Computed values

compound, space group, system, theory, result
KCdBiBr6, "P312, no. 149", -, DFT-PBEsol, "lowest optical phonon frequency at Γ (imaginary shown as negative) 23.01 cm⁻¹; ε_∞ (isotropic average) 3.776; n_avg (long-wavelength limit, mean over directions) 1.943; birefringence n_∥ − n_⊥ relative to the optic axis -0.196"
RbKS, "P42/mmc, no. 131", -, PET-OMAD-S+D3(BJ) (machine-learned potential), lowest optical phonon frequency at Γ (imaginary shown as negative) 67.32 cm⁻¹; mean κ_lat (T = 300 K) 2.150 W m⁻¹ K⁻¹; lattice thermal conductivity κ_⊥ (normal to c) at 300 K 2.232 W m⁻¹ K⁻¹; lattice thermal conductivity κ_L along c at 300 K 1.986 W m⁻¹ K⁻¹; average κ_L at 300 K (isotopically pure) 2.156 W m⁻¹ K⁻¹
HgMg3S3Se, "R3m, no. 160", -, DFT-PBEsol, lowest optical phonon frequency at Γ (imaginary shown as negative) 27.58 cm⁻¹
BaFe2C2, "I4/mmm, no. 139", -1.5% isotropic strain within the (001) plane, DFT-HSE06, lowest optical phonon frequency at Γ (imaginary shown as negative) 89.97 cm⁻¹
Ba2ZnO3, "Immm, no. 71", -, DFT-HSE06, lowest optical phonon frequency at Γ (imaginary shown as negative) -100.1 cm⁻¹
BaPtSnGe2, "I4mm, no. 107", -, DFT-HSE06, lowest optical phonon frequency at Γ (imaginary shown as negative) 76.98 cm⁻¹
TaHfInC, P-6m2, -, PET-MAD-S 1.6 (machine-learned potential), lowest optical phonon frequency at Γ (imaginary shown as negative) 45.53 cm⁻¹
SrCuMnGe2, "I-4m2, no. 119", -, PET-OMat-S (machine-learned potential), lowest optical phonon frequency at Γ (imaginary shown as negative) 83.55 cm⁻¹
double perovskite Ba2LuSbO6, -, -, DFT-PBEsol, lowest optical phonon frequency at Γ (imaginary shown as negative) -32.88 cm⁻¹
LaPtP, "P-6m2, no. 187", -, DFT-r2SCAN, lowest optical phonon frequency at Γ (imaginary shown as negative) 51.78 cm⁻¹
ordered Ga0.2Al0.8P, "I-4, no. 82", -, DFT-PBEsol, "lowest optical phonon frequency at Γ (imaginary shown as negative) 131.6 cm⁻¹; ε_∞ (isotropic average) 8.730; n_avg (long-wavelength limit, mean over directions) 2.955; birefringence n_∥ − n_⊥ relative to the optic axis -0.001"
HfZr2Pt3Sn3, "Amm2, no. 38", fixed HfZr2Pt3Zn3 cell, DFT-r2SCAN, lowest optical phonon frequency at Γ (imaginary shown as negative) -71.43 cm⁻¹